1. CsMgSbCl6 (P312): DFT (r2SCAN) unit cell volume (Z = 1) 308.1 Å³
2. KHgF2 (Pm): DFT (r2SCAN) unit cell volume 183.2 Å³, number of atoms in the cell 8